{"compound": "Ge", "method": "GGA-PBE", "unit cell volume [Å³]": 191.1, "number of atoms in the cell": 8}
{"compound": "Ba4 Cl1 Pt2", "space_group": "R-3m, no. 166", "method": "r2SCAN+rVV10", "unit cell volume (hexagonal axes, 21 atoms) [Å³]": 795.7, "volume per atom [Å³]": 37.89}
{"compound": "Al1 In5 N6", "space_group": "P-6m2, no. 187", "method": "PET-OMat-S+D3(BJ) (machine-learned potential)", "unit cell volume (Z = 1) [Å³]": 226.6}
{"compound": "Nb2CN", "space_group": "R-3m", "method": "PET-OMat-S (machine-learned potential)", "unit cell volume (hexagonal axes, Z = 3) [Å³]": 135.9, "volume per atom [Å³]": 11.32}
{"compound": "Hf1 Pt1 Ru1 Sc1", "space_group": "F-43m, no. 216", "method": "HISS+SOC", "unit cell volume [Å³]": 273.5, "number of formula units Z": 4}
{"compound": "trigonal Se", "space_group": "P3221", "method": "PBE+D3(BJ)", "unit cell volume [Å³]": 72.57, "number of atoms in the cell": 3, "volume per atom [Å³]": 24.19}
{"compound": "Heusler Ni2MnSn", "space_group": "Fm-3m, no. 225", "method": "GGA-PBE", "unit cell volume (16 atoms) [Å³]": 221.5}
{"compound": "WMo3N4", "space_group": "P-1", "method": "r2SCAN meta-GGA", "unit cell volume [Å³]": 80.05, "number of formula units Z": 1}